Computed values

the Sr-Mg-Zn compound SrMgZn10 (space group Pmmm) was studied in r2SCAN meta-GGA, where its interband imaginary permittivity ε″ at 3 eV equals 13 and its interband imaginary permittivity ε″ at 5 eV equals 3.3.

SrAs2 (strontium arsenide) (space group Pnma) was studied in r2SCAN+rVV10, where its interband imaginary permittivity ε″ at 0.5 eV equals 12, its interband imaginary permittivity ε″ at 0.75 eV equals 10, its interband imaginary permittivity ε″ at 1 eV equals 5.2, its interband imaginary permittivity ε″ at 1.25 eV equals 4.3, its interband imaginary permittivity ε″ at 1.5 eV equals 5.1 and its interband imaginary permittivity ε″ at 2 eV equals 6.1.

the Pt-Au-In compound PtAu3In2 (space group C2/m) was studied in r2SCAN meta-GGA, where its interband imaginary permittivity ε″ at 3 eV equals 7.6 and its interband imaginary permittivity ε″ at 5 eV equals 5.6.

La3NbSb5 (lanthanum niobium antimonide) (space group P63/mcm) was studied in r2SCAN+rVV10, where its interband imaginary permittivity ε″ at 3 eV equals 17 and its interband imaginary permittivity ε″ at 5 eV equals 10.

Within r2SCAN meta-GGA, the Ni-Rh-Zn-In compound NiRh4ZnIn2 (space group P4/mmm) is found to have an interband imaginary permittivity ε″ at 3 eV of 11 and an interband imaginary permittivity ε″ at 5 eV of 5.0.

the Ta-Co-Ni compound Ta2Co3Ni3 (space group Pmmm) was studied in r2SCAN meta-GGA, where its interband imaginary permittivity ε″ at 0.5 eV equals 22, its interband imaginary permittivity ε″ at 0.75 eV equals 25, its interband imaginary permittivity ε″ at 1 eV equals 31, its interband imaginary permittivity ε″ at 1.25 eV equals 36, its interband imaginary permittivity ε″ at 1.5 eV equals 42 and its interband imaginary permittivity ε″ at 2 eV equals 46.

Sr2Au15Sb2 (space group R-3m) was studied in r2SCAN meta-GGA, where its interband imaginary permittivity ε″ at 3 eV equals 8.6 and its interband imaginary permittivity ε″ at 5 eV equals 5.4.

the Y-Hf-Pd compound YHfPd2 (space group R-3m) was studied in r2SCAN meta-GGA, where its interband imaginary permittivity ε″ at 3 eV equals 10 and its interband imaginary permittivity ε″ at 5 eV equals 8.8.